Calculations on Ca$_{2}$Zr$_{3}$O$_{8}$ (C2/m) with HSE06 hybrid DFT yield a unit cell volume of 371.5 Å³ and a number of atoms in the cell of 26.
With r2SCAN+D3(BJ)-ATM, we obtain for Ta$_{2}$NbMo$_{3}$C$_{3}$ (P3m1) a cell volume (9 atoms) of 117.7 Å³ and a volume per atom of 13.07 Å³.
Calculations on ScRhAu$_{2}$ (I$\bar{4}$m2) with r2SCAN meta-GGA yield a volume of the unit cell of 133.9 Å³ and a number of atoms in the cell of 8.
Calculations on ordered Mg$_{0.5}$Zn$_{0.5}$O (Pmn2$_{1}$) with r2SCAN+D4 yield a cell volume (8 atoms) of 97.95 Å³.
Calculations on La$_{3}$Si$_{2}$ (P4/mbm) with LAK yield a unit cell volume (10 atoms) of 294.2 Å³ and a volume per atom of 29.42 Å³.
Calculations on AgPb$_{2}$BS$_{4}$ (I$\bar{4}$2m) with r2SCAN+rVV10 yield a volume of the unit cell of 328.8 Å³ and a number of formula units Z of 2.
Calculations on AlSbO3 (Pm-3m) with revPBE yield a conventional cell volume of 54.02 Å³ and a number of formula units Z of 1.
Calculations on Pb$_{2}$BiTaO$_{6}$ (I4/m) with SevenNet-0 (machine-learned potential) yield a cell volume of 310.2 Å³, a number of atoms in the cell of 20 and a volume per atom of 15.51 Å³.
With r2SCAN meta-GGA, we obtain for CoCuAl$_{2}$ (P4/mmm) a unit-cell volume (Z = 1) of 48.09 Å³.
Calculations on SnPtO$_{4}$ (I4$_{1}$md) with HSE06 hybrid DFT yield a unit-cell volume of 272.5 Å³, a number of formula units Z of 4 and a volume per atom of 11.35 Å³.
With HSE06 hybrid DFT, we obtain for MoWCr10 (P-1) a cell volume of 143.5 Å³, a number of atoms in the cell of 12 and a volume per atom of 11.95 Å³.
Calculations on LiCo2GaO4 (I-42m) with r2SCAN meta-GGA yield a unit cell volume of 178.7 Å³ and a number of formula units Z of 2.
With TPSSh, we obtain for ScAuSnS4 (Imma) a cell volume V of 618.6 Å³, a number of atoms in the cell of 28 and a volume per atom of 22.09 Å³.
With PET-OMat-S+D3(BJ) (machine-learned potential), we obtain for ordered ZrS$_{1.5}$Se$_{0.5}$ (C2/m) a unit cell volume (24 atoms) of 552.9 Å³.
Calculations on CsSbS2 (P21/c) with HSEsol yield a unit-cell volume (16 atoms) of 510.2 Å³.
With r2SCAN meta-GGA, we obtain for ordered SiTe$_{0.5}$S$_{1.5}$ (C2) a unit cell volume of 308.2 Å³ and a number of atoms in the cell of 12.